| Compound | Space group | Case | Theory | Remark | Result |
|---|---|---|---|---|---|
| GaAs(001) contacted by K | - | - | r²SCAN | - | γ_int -0.23 J/m² |
| BeAlVSiO6 | Pna21 | - | r²SCAN+U | - | largest atomic magnetic moment 1.51 μB; volume magnetization μ0M 0.00 T; E(lowest non-FM order) − E(FM) -2 meV per magnetic atom |
| CrRh3 | P63/mmc | - | r²SCAN | - | normalized volume derivative of the magnetic moment, (V/M)(dM/dV) 1.81; hydrostatic bulk modulus 232 GPa |
| silver bismuth aluminum selenide (Ag2BiAlSe4) | C2/m | - | PET-OMat-S (machine-learned potential) | without LO-TO splitting | highest phonon wavenumber at q = 0 (without LO–TO splitting) 254 1/cm |
| SrZn2Bi2 | P-3m1 | - | r²SCAN+rVV10 | - | orbital-resolved DOS at EF for Sr 4d (eV⁻¹ per Sr atom) 0.012; orbital-resolved DOS at EF for Zn 3d (eV⁻¹ per Zn atom) 0.002; orbital-resolved DOS at EF for Bi 6s (eV⁻¹ per Bi atom) 0.003; orbital-resolved DOS at EF for Bi 6p (eV⁻¹ per Bi atom) 0.090 |
| barium iridium germanide (Ba2IrGe) | R3m | - | r²SCAN+rVV10 | - | elastic stiffness constant C11 57.7 GPa; elastic stiffness constant C12 30.4 GPa; elastic stiffness constant C13 3.6 GPa; elastic stiffness constant C33 30.8 GPa; elastic stiffness constant C44 1.1 GPa; elastic stiffness constant C14 0.7 GPa |
| chromium vanadium tungsten oxide (CrVWO6) | P-31c | - | HSE | - | size of the largest magnetic moment inside any chromium atomic sphere 2.44 μB; size of the largest magnetic moment inside any vanadium atomic sphere 1.59 μB |
| palladium zirconium selenide (Pd2ZrSe3) | P21/m | - | r²SCAN+rVV10 | - | spectral position of the reflectivity minimum 740 nm; reflectance at the local minimum of the reflection spectrum 24 % |
| AgAlTe2(110) (I-42d)/AgGaTe2(110) (I-42d) interface, fit 4 | - | - | r²SCAN+rVV10 | - | work of separation 0.31 J/m²; minimum film–substrate interatomic distance 2.53 Å; interface dipole Δ -0.14 eV |
| lithium actinium niobium nitride (LiAcNbN3) | C2/c | - | r²SCAN | - | electron effective mass mn* (density of states) 0.57 mₑ; effective DOS Nc (T = 300 K) 1.1e+19 cm⁻³; spacing of the two lowest CBs 0.92 eV; hole effective mass 1.1 mₑ; density-of-states mass md* for holes 1.2 mₑ; effective valence band density of states (300 K) 3.2e+19 cm⁻³ |
| C14H16N10O8S2 | P-1 | - | r²SCAN+rVV10 | - | mean C Bader volume 8.8 Å^3; mean H Bader volume 5.4 Å^3; mean O Bader volume 15.8 Å^3; mean N Bader volume 12.8 Å^3; mean S Bader volume 17.6 Å^3 |
| cubic strontium titanate | - | point defect O_i | r²SCAN with HSE06 band edges | further charges may be stable; The perfect crystal gains by a distortion that a defect or a carrier set off in another calculation, so it is probably unstable at 0 K, and these numbers are for the undistorted form | (2-/0) level relative to the valence band maximum 2.13 eV; (2-/0) level's depth below the conduction band minimum 1.21 eV |
| CdTe0.743Se0.257 | F-43m | chemically disordered alloy | HSE | - | theoretical bandgap energy 1.46 eV |
| cadmium rhodium oxide (CdRh2O4) | Fd-3m | (111)-oriented surface, outermost layer half a plane of Rh, subsurface Cd | r²SCAN | - | electron work function 3.58 eV |
| Ga4As3N | P-43m | - | r²SCAN | - | ⟨q_Bader⟩(Ga) 0.98 e; ⟨q_Bader⟩(As) -0.81 e; ⟨q_Bader⟩(N) -1.48 e |
| Ba-Pd-Zn-Sn compound Ba2Pd4Zn3Sn | P-4m2 | - | r²SCAN | - | spectral extent of optical hyperbolicity 0.00 eV; average interband ε₂ between 800 and 2500 nm 36 |
| ordered Hf0.75Ti0.25S2 | R-3m | - | r²SCAN+rVV10 shifted to the HSE06 gap | - | refractive index at 589 nm (E ⊥ c) 3.66; refractive index along the c axis at 589 nm 2.91 |
| ordered Ta0.5Nb0.5W0.5Mo0.5 | F-43m | - | r²SCAN | - | bulk modulus 241 GPa |
| CaHAsO4·2H2O | Cc | holes | r²SCAN + SOC | The holes are so heavy that they may hop rather than move in bands, which the calculation assumes | S (600 K, doping 1e+18 cm⁻³) 812 μV K⁻¹; S (600 K, doping 1e+19 cm⁻³) 613 μV K⁻¹; S (600 K, doping 1e+20 cm⁻³) 415 μV K⁻¹; S (600 K, doping 1e+21 cm⁻³) 215 μV K⁻¹ |
| cesium platinum hydride (Cs2PtH6) | Fm-3m | (331)-oriented surface, outermost layer 2 H, subsurface Cs, from the bulk band edges | HSE | - | surface ionization potential (IP) 5.97 eV |
| Ca-Rh-Ag compound Ca2RhAg | P4/mmm | - | r²SCAN | - | shear elastic modulus 26.4 GPa; Young's modulus E 68.1 GPa; Poisson's ratio 0.29; D_calc 5.45 g/cm3; hydrostatic bulk modulus 53.9 GPa; AU 0.12 |
| ordered In0.8Ga0.2N (100) surface | Imm2 | 3.4 Å thick layer | PET-OMAD-S+D3(BJ) (machine-learned potential) | - | surface formation energy 1.55 J/m² |
| Ca2Ag3Al5 | Ibam | - | r²SCAN | - | bare intraband plasma frequency ħω_p 4.79 eV; lowest unscreened intraband plasma energy over electric-field directions 4.66 eV; lowest plasmon frequency 11.97 eV; LSPR quality factor −ε′/ε″ (λ = 633 nm) 0.65; solar absorptance of an opaque sample 32 %; T_vis of a 10 nm film 36 % |
| hexagonal lanthanum oxide | - | Si_La-V_O | HSE | - | metastable (0/+) level relative to the valence band maximum 4.70 eV; metastable (0/+) level's depth below the conduction band minimum 0.61 eV; metastable (-/0) level relative to the valence band maximum 4.58 eV; metastable (-/0) level's depth below the conduction band minimum 0.73 eV |